Computed values

formula  symmetry  theory  result
Cu<sub>2</sub>ZrSe<sub>3</sub>  C2/m, monoclinic  AMSET without the carriers' screening of phonons (r2SCAN's bands fitted to HSE06's, with spin-orbit coupling)  electron mobility at 600 K (AMSET) 23 cm² V⁻¹ s⁻¹; peak n-type thermoelectric power factor S²σ at 600 K from AMSET 13.0 μW/(cm K²); Seebeck coefficient calculated with AMSET at 600 K and an electron concentration of 10¹⁹ cm⁻³ -390 μV/K; peak dimensionless figure of merit for electron carriers at 600 K with an assumed phonon thermal conductivity κ<sub>ph</sub> 0.54; μ<sub>e</sub> (AMSET, 600 K, second-best axis) 15 cm² V⁻¹ s⁻¹; electron POP scattering rate at 600 K (undoped crystal) 98.3 per ps
SrMgAu<sub>2</sub>In<sub>2</sub>  P-3m1, trigonal  HSE06  lowest zone-center optical phonon frequency (negative if imaginary) 43.91 1/cm
Zr<sub>6</sub>PtBi<sub>2</sub>  P-62m, hexagonal  r²SCAN  electric field gradient asymmetry η at the bismuth nucleus 0.00
TaMo<sub>2</sub>S<sub>6</sub>  P6<sub>3</sub>/mcm, hexagonal  anisotropic Eliashberg theory in r2SCAN  superconducting transition temperature from anisotropic Eliashberg theory with the r2SCAN functional 1.1 K
Y<sub>2</sub>Pd<sub>3</sub>Al<sub>9</sub>  C2/c, monoclinic  r²SCAN  single-crystal elastic constant C44 68.6 GPa; single-crystal elastic constant C55 68.2 GPa; single-crystal elastic constant C66 76.1 GPa
Ag<sub>4</sub>NiTe<sub>4</sub>  P2<sub>1</sub>/c, monoclinic  r2SCAN+rVV10  volumetric mass density 7.99 g/cm3; decomposition energy (negative if stable) 71 meV per atom; cohesion energy 3.13 eV per atom; DOS at E<sub>F</sub> 0.16 per eV per atom
Ca2Rh5Ga4  Fmmm  r²SCAN  absorption cross section per particle volume (C<sub>abs</sub>/V) for a small sphere immersed in water, 400 to 700 nm 22 μm²/μm³; absorption cross section per particle volume (C<sub>abs</sub>/V) for a small sphere immersed in water, 700 to 1350 nm 4.9 μm²/μm³
LaFeGe<sub>2</sub>O<sub>7</sub>  P2<sub>1</sub>/c, monoclinic  r2SCAN+U  principal component of the electric field gradient at the lanthanum site 4.22 ×10²¹ V/m²; electric field gradient asymmetry η at the lanthanum nucleus 0.61; absolute value of the nuclear quadrupole coupling constant of lanthanum 21.0 MHz; position of the highest-frequency peak in the lanthanum NQR spectrum 4.33 MHz; principal component of the electric field gradient at the iron site 5.12 ×10²¹ V/m²; electric field gradient asymmetry η at the iron nucleus 0.47